La$_{4}$SnSbO (space group Cmcm) by r²SCAN+rVV10 => net spin moment (with spin-orbit coupling) 1.87 μB per formula unit
Rh$_{3}$Sn (space group I4/mmm) by r²SCAN => net spin moment (with spin-orbit coupling) 0.84 μB per formula unit
Ba$_{7}$SbSe$_{5}$ (space group Cmcm) by r²SCAN+rVV10 => net spin moment (with spin-orbit coupling) 0.95 μB per formula unit
Ta$_{2}$Ni$_{3}$Ru$_{3}$ (space group Pmmm) by r²SCAN => net spin moment (with spin-orbit coupling) 0.27 μB per formula unit
K$_{3}$InPu$_{2}$O$_{9}$ (space group P$\bar{3}$m1) by r²SCAN => net spin moment (with spin-orbit coupling) 1.86 μB per formula unit
La$_{6}$Au$_{2}$S (space group P2$_{1}$/c) by r²SCAN => net spin moment (with spin-orbit coupling) 1.54 μB per formula unit
K$_{4}$NaU$_{3}$O$_{12}$ (space group Im$\bar{3}$m) by r²SCAN => net spin moment (with spin-orbit coupling) 0.00 μB per formula unit
Sr$_{11}$Sb$_{10}$ (space group I4/mmm) by r²SCAN+rVV10 => net spin moment (with spin-orbit coupling) 0.82 μB per formula unit
Cs4TlPu3O12 (space group C2/m) by r²SCAN => net spin moment (with spin-orbit coupling) 2.74 μB per formula unit
Y$_{5}$Ir$_{2}$Te$_{2}$ (space group Cmce) by r²SCAN+rVV10 => net spin moment (with spin-orbit coupling) 0.51 μB per formula unit
Ba$_{8}$AuZn$_{2}$ (space group C2/m) by r²SCAN => net spin moment (with spin-orbit coupling) 0.84 μB per formula unit
Y$_{4}$CBiSb (space group Cmcm) by r²SCAN+rVV10 => net spin moment (with spin-orbit coupling) 1.00 μB per formula unit
Ca$_{2}$Ir$_{3}$O$_{8}$ (space group R$\bar{3}$m) by r²SCAN => net spin moment (with spin-orbit coupling) 0.67 μB per formula unit
La$_{8}$ZnBi$_{5}$ (space group I$\bar{4}$) by r²SCAN+rVV10 => net spin moment (with spin-orbit coupling) 1.43 μB per formula unit
Ti3PdPtIn3 (space group P-6) by r²SCAN => net spin moment (with spin-orbit coupling) 0.53 μB per formula unit
Sr6AlSb2 (space group P-62m) by r²SCAN+rVV10 => net spin moment (with spin-orbit coupling) 0.98 μB per formula unit
Ca$_{2}$IrO$_{4}$ (space group I4$_{1}$/acd) by r²SCAN => net spin moment (with spin-orbit coupling) 0.13 μB per formula unit
La$_{8}$Sb$_{5}$Te (space group I$\bar{4}$) by r²SCAN+rVV10 => net spin moment (with spin-orbit coupling) 1.10 μB per formula unit